r2SCAN gives the (0001) facet of Mg9LaSr2 in R-3m, rhombohedral (terminated by a half layer of Mg, with Sr beneath) a shift of the outer Mg atoms toward the vacuum, relative to the slab midplane of -0.20 Å.
r2SCAN predicts that the (01-12) surface of Ti2(PO4)3 in R-3c (ending in O over PO2) has a shift of the outer O atoms toward the vacuum, relative to the slab midplane of -0.06 Å.
r2SCAN predicts that the (100) surface of Ho3Al2 in P42/mnm (ending in half a plane of Ho over 2 Al) has a shift of the outer Ho atoms toward the vacuum, relative to the slab midplane of -0.28 Å.
r2SCAN gives the (110) facet of zinc orthoborate (Zn3(BO3)2) in P-1, triclinic (ZnO-terminated, with ZnO2 beneath) a shift of the outer Zn atoms toward the vacuum, relative to the slab midplane of -0.38 Å and a shift of the outer O atoms toward the vacuum, relative to the slab midplane of -0.02 Å.